Calculated properties

Compound	Symmetry	Functional	Result
Lu₁₂FeNi₂Al₂	I4/mmm	PBE	unit cell volume (34 atoms) 814.6 Å³; volume per atom 23.96 Å³
HfZnAl	Cmmm	r2SCAN	unit-cell volume 204.2 Å³; number of formula units Z 4; volume per atom 17.02 Å³
Li3CoF6	C2/m	r²SCAN+U	volume of the conventional unit cell 416.0 Å³; number of formula units Z 4
GaAl₂N₂P	P3m1	SevenNet-l3i5 (machine-learned potential)	cell volume 81.87 Å³; number of atoms in the cell 6
Sr2CaTeO6	Fm-3m	r²SCANh	unit cell volume (40 atoms) 557.2 Å³
GaAlAs₂	P3m1	r2SCAN	cell volume V 91.36 Å³; number of formula units Z 1
Ag₂CdGeSe₂Te₂	Fmm2	r2SCAN	unit-cell volume (Z = 4) 936.6 Å³; volume per atom 29.27 Å³
CoPd	P6₃/mmc	MEAM (force field)	unit cell volume 52.64 Å³; number of formula units Z 2
hexagonal close-packed Zr	-	MACE-MPA-0 (machine-learned potential)	unit cell volume (2 atoms) 46.93 Å³; volume per atom 23.47 Å³
hexagonal close-packed Tc	-	PBEsol	unit cell volume (2 atoms) 27.95 Å³
VNbCN	I4₁md	mBEEF	volume of the conventional unit cell (Z = 4) 158.5 Å³; volume per atom 9.907 Å³
AlInB4N6	Cm	PBE	conventional cell volume (24 atoms) 238.6 Å³
GaPb3	Fm-3m	PET-OMat-S (machine-learned potential)	volume of the unit cell (Z = 4) 472.9 Å³
Ag2Cr2SbS6	C2/m	r2SCAN	unit cell volume 499.8 Å³; number of formula units Z 2
Zr2RuRh	Amm2	PBEsol	unit-cell volume 278.3 Å³; number of formula units Z 4
LiZrRuSb	F4̄3m	r2SCAN	volume of the conventional unit cell (Z = 4) 264.7 Å³; volume per atom 16.54 Å³